DFT results

Task: estimate the PET-OMat-S (machine-learned potential) result for Ca8Ni3Pt (space group Pm).
Answer: cell volume (12 atoms) 349.7 Å³

Task: estimate the r²SCAN result for Fe3 In1 Rh4 (space group Im-3m).
Answer: cell volume V 227.2 Å³ and number of formula units Z 2

Q: What does GGA-PBE give for Hf2SiMoN4 (space group P4mm)?
A: The conventional cell volume is 87.77 Å³ and the number of formula units Z is 1.

Q: What does GGA-PBEsol give for lanthanum cobaltate (LaCoO3) (space group Imma) (remark: doubtful)?
A: The unit cell volume is 217.6 Å³ and the number of atoms in the cell is 20.

Q: What does r²SCAN give for ScNbN2 (space group P63/mmc)?
A: The volume of the unit cell is 86.32 Å³ and the number of formula units Z is 2.

Task: estimate the r²SCAN result for C3 Si5 (space group P3m1).
Answer: unit cell volume (Z = 1) 97.89 Å³ and volume per atom 12.24 Å³

Q: What does r2SCAN+rVV10 give for Ag2 Cs1 P1 S4 (space group I222)?
A: The unit cell volume is 402.2 Å³ and the number of formula units Z is 2.

Q: What does PET-OMAD-S (machine-learned potential) give for Mo5 N6 W1 (space group C2/m)?
A: The conventional cell volume (24 atoms) is 235.5 Å³.

Task: estimate the PBE+D3(BJ) result for cadmium dichloride (CdCl2) (space group P6_3mc).
Answer: volume of the unit cell 150.3 Å³ and number of atoms in the cell 6

Q: What does r2SCAN0 give for molybdenum oxide dichloride (MoOCl2) (space group C2/m)?
A: The cell volume (Z = 4) is 330.9 Å³ and the volume per atom is 20.68 Å³.

Q: What does SevenNet-l3i5 (machine-learned potential) give for MgAg2SnSe4 (space group P-42m)?
A: The unit cell volume (Z = 1) is 227.2 Å³ and the volume per atom is 28.40 Å³.

Q: What does GFN1-xTB (tight binding) give for C2 Ge16 Pb1 Si1 (space group Pm)?
A: The volume of the conventional unit cell (Z = 1) is 453.1 Å³.